{"formula": "trigonal Br1 Ga1 O3 Pb2", "sg": "P3", "xc": "r2SCAN+rVV10", "enthalpy of formation [eV/atom]": -1.46}
{"formula": "C3N3Cl3", "sg": "C2/c", "xc": "r2SCAN+D4", "calculated density [g cm⁻³]": 1.99, "decomposition energy (negative if stable) [meV atom⁻¹]": 102}
{"formula": "tetragonal F6 Pd1 Rb2 Zn1", "sg": "I4/m", "xc": "hybrid DFT (HSE06)", "theoretical E_gap [eV]": 3.21}
{"formula": "monoclinic Al8 Mo3", "sg": "C2/m", "case": "In atom occupying an Al lattice site (site 1 of 4), sublattice concentration 1/24", "xc": "DFT-PBEsol", "DOS within ~0.4 eV of EF [states/eV per atom]": 0.214}